Computed values

compound	space group	system	functional	result	experiment
MgCu2-type Al₂Sc	-	-	PBEsol	calculated band gap 0.00 eV	band gap 0 eV (C15 (Cu2Mg type), a metal, no gap)
MnSiO₃	C222₁, #20	-	r²SCAN+U	largest atomic moment 4.06 μB; magnetisation 0.00 T; lead of parallel spins over the best other order -40.8 meV per magnetic atom	-
Sn₃TiSr₈O₁₆	Immm, #71	-	HSE06	calculated band gap with spin-orbit coupling 4.96 eV	-
chalcopyrite NaPN₂	-	-	HSE06	calculated least direct gap 6.32 eV	-
PdGeS3	Pmma	-	r²SCAN+rVV10	electron mass in the lightest direction 0.30 mₑ; electron mass in the heaviest direction 1.08 mₑ; density-of-states mass of the electrons 0.76 mₑ; electrons' distance to the next band at their edge 0.76 eV; electrons' least distance to the next band, among the states near their edge 0.60 eV; distance from the electrons' edge to the other spin's 0.00 eV	-
UTa5Ga4	P4/m	-	r2SCAN	largest atomic moment 1.99 μB; magnetisation 0.00 T; size of the spin polarisation at Fermi level 0.0 %; lead of parallel spins over the best other order -14 meV per magnetic atom	-
MgGeN2	R-3m	+3% biaxial strain in the (0001) plane	GLLB-SC	hole mass (harmonic mean over directions) 0.664 m_e	-
Al₂PAs	P3m1, #156	biaxial ε∥ = +3.6%, (0001) plane	GFN1-xTB (tight binding)	volume 22.6 Å³ per atom	-
TiSi₃C₄	P3m1, #156	-	PBEsol	formation energy -0.17 eV per atom	-
V₂TaN₃	P-6m2, #187	-	PET-MAD-S 1.6 (machine-learned potential)	lowest optical phonon at the zone centre (negative if imaginary) 173.3 cm⁻¹	-
rhombohedral BiAgSe₂	R-3m, #166	-	r²SCAN, of the electrons alone, at long wavelengths	refractive index 4.321; birefringence 0.489	-
FeOF	Pca2₁, #29	transition: Néel	r²SCAN linear response, mean field	mean-field Néel temperature by linear response 1166 K	-
CaPO₃	C2/m, #12	-	r2SCAN	density 2.99 g/cm³; cohesive energy 5.69 eV/atom	-
Al₅GaAs₆	Pmm2, #25	+2% uniaxial strain parallel to [010]	PBEsol	calculated band gap 1.19 eV	-
CrPSe₃	R-3, #148	-	r²SCAN+rVV10	magnetic moment 0.58 μB per atom	-
ZnSrOSe	P6₃mc, #186	-	r2SCAN	formation energy -2.01 eV per atom	-
Li₂Mg	Fd-3m, #227	-	PBEsol	formation energy 0.00 eV per atom	-
AlB2-type YB₂	-	-1% uniaxial strain parallel to [11-20]	r2SCAN	lowest optical phonon at the zone centre (negative if imaginary) 351.7 cm⁻¹; electron-phonon coupling constant λ 0.415; electrons' mean free path at 300 K 9.841 nm	-
BaSrO2	Fd-3m	-	HSE06	calculated least direct gap 3.86 eV	-
OsCoTi₂	Fm-3m, #225	-	r2SCAN	volume 14.1 Å³ per atom	-
CrSbO₃	R-3, #148	-	r²SCAN+U	magnetic moment 0.00 μB per atom	-
Ca(N3)2	C2/m	-	r2SCAN	magnetic moment 0.00 μB per atom	-
Tl₃BH₄Br₂	Cmcm, #63	-	r²SCAN+rVV10	volume 20.4 Å³ per atom	-
CoRuF6	R-3	-	r²SCAN+U	density 4.56 g/cm³; energy above competing phases -37 meV/atom	-